Simulation summary

* Ni2IrAu (space group P4/mmm): r²SCAN net spin moment 0.00 μB per atom
* Ba2SrS3 (space group Immm, #71): PBEsol softest optical mode frequency at q = 0 (negative if unstable) 78.53 cm-1, direction-averaged optical dielectric constant 4.972, direction-averaged n(0) 2.230
* FeRhSe2 (space group P-4m2): r2SCAN+rVV10 largest on-site spin moment (sphere-integrated) 3.05 Bohr magnetons
* CoGe2F6 (space group C2/c, #15): HSE06 theoretical band-gap energy 5.03 eV